Calculated properties

DFT-r2SCAN gives RuTa11 (Immm, no. 71) a theoretical band gap including spin-orbit coupling of 0.00 eV.